DFT results

With r²SCAN with spin–orbit coupling, we obtain for holes in the valence band of ordered Mg₀.₈Hg₀.₂S (R3m) a Seebeck coefficient α for a doping density of 1e+18/cm³ at 300 K of 565 μV/K, a Seebeck coefficient α for a doping density of 1e+19/cm³ at 300 K of 367 μV/K, a Seebeck coefficient α for a doping density of 1e+20/cm³ at 300 K of 171 μV/K and a Seebeck coefficient α for a doping density of 1e+21/cm³ at 300 K of 25 μV/K. Calculations on SnO (130) (Pmn2₁) (outermost layer SnO, subsurface SnO, from the bulk band edges) with HSE06 yield a surface IP of 4.9 eV. In the lab, SnO (P4/nmm) shows a surface ionisation energy of 4.65 eV (film, p-type, measured in air, photoelectron spectroscopy in air). Calculations on ZrMnCoGe (F4̄3m) (-3% biaxial strain in the (001) plane) with HSE06 yield a wavenumber of the lowest-lying optical phonon at the Brillouin zone centre (negative if imaginary) of 194.7 1/cm. Calculations on K2NaCu2Br6 (C2/m) with r²SCAN+rVV10 yield a shortest Cu–Br distance of 2.31 Å, a shortest Na–Br distance of 2.89 Å and a shortest K–Br distance of 3.25 Å. Calculations on CuRh₂O₄ (I4₁/amd) with r2SCAN yield a single-axis rms displacement u_rms (Cu, 298 K) of 0.101 Å, a single-axis rms displacement u_rms (Rh, 298 K) of 0.064 Å and a single-axis rms displacement u_rms (O, 298 K) of 0.078 Å. With PBEsol, we obtain for MoRh (P4/mmm) (remark: without LO-TO splitting) a highest phonon wavenumber at q = 0 (without LO–TO splitting) of 191 1/cm. Calculations on FeNi₃ (P6₃/mmc) with r2SCAN yield a u_rms,∥c(Fe, 298 K) of 0.066 Å, a square root of the mean-square displacement (MSD) of Fe along an axis normal to c at 298 K of 0.065 Å, a u_rms,∥c(Ni, 298 K) of 0.064 Å and a square root of the mean-square displacement (MSD) of Ni along an axis normal to c at 298 K of 0.064 Å. Calculations on chromium replacing copper (Cr_Cu) in ordered CuAlSe₀.₅S₁.₅ (C2) (in the growth that favours it most) with r²SCAN with HSE06 band edges yield a formation energy at the VBM for charge state +2 of 0.69 eV, a formation energy at the VBM for charge state +1 of 0.04 eV, a formation energy at the VBM for charge state 0 of 1.12 eV, a formation energy at the VBM for charge state -1 of 3.88 eV and a formation energy at the VBM for charge state -2 of 7.39 eV. Calculations on Pt₈CuGa₂ (C2/m) with r2SCAN yield an electron occupation of the 5d subshell per platinum atom of 9.0, a normalized first moment of the occupied Pt 5d projected density of states about EF of -3.41 eV, an electron occupation of the 3d subshell per copper atom of 9.7, a normalized first moment of the occupied Cu 3d projected density of states about EF of -2.35 eV, an electron occupation of the 4s subshell per gallium atom of 1.1 and a normalized first moment of the occupied Ga 4s projected density of states about EF of -7.96 eV. Calculations on 9R-BaMnO₃ (at 600 K) with r²SCAN+U yield a cubic anharmonic force as a percentage of the harmonic force at classical thermal displacements of 21, a % of heat-carrying phonon scattering from 4ph processes of 12 and a tunnelling contribution as a percentage of thermal conductivity of 15. Calculations on TaNbCAs (P-3m1) with r2SCAN yield an electron occupation of the 5d subshell per tantalum atom of 3.9, a normalized first moment of the occupied Ta 5d projected density of states about EF of -4.13 eV, an electron occupation of the 4d subshell per niobium atom of 4.1, a normalized first moment of the occupied Nb 4d projected density of states about EF of -3.83 eV, an electron occupation of the 2p subshell per carbon atom of 3.3 and a normalized first moment of the occupied C 2p projected density of states about EF of -5.04 eV. Calculations on HfNi₄Cd (F4̄3m) with r2SCAN yield a D(E) averaged from about 0.2 eV below to about 0.2 eV above EF of 0.678 states/eV per atom, an arithmetic mean of the Voigt and Reuss shear moduli of 83.81 GPa, a Hill Young's modulus EH of 218.6 GPa, a C11 of 276.4 GPa, a C12 of 140.5 GPa and a C44 of 96.43 GPa. Calculations on ScNiPt4Ga2 (P4/mmm) with r2SCAN yield a 450 nm reflectance of 49 %, a 550 nm reflectance of 52 %, a 633 nm reflectance of 55 % and a 650 nm reflectance of 57 %. Calculations on vacancy-ordered double perovskite Rb2HfCl6 (Fm-3m) with r²SCAN+rVV10 yield a CBM effective mass of 2.00 m_e. Calculations on GaVO₄ (I4̄3d) with HSE06 yield a computed Eg^dir of 5.36 eV. With r²SCAN+rVV10, we obtain for CH₅MnO₄P (Pnma) an energy cost of exfoliation per unit area (ΔE_exf) of 9.8 meV Å⁻², an exfoliation energy of 11 meV per atom, a depth of the monolayer valence band maximum below the vacuum level of 4.32 eV and an electron affinity of an isolated layer of 0.77 eV.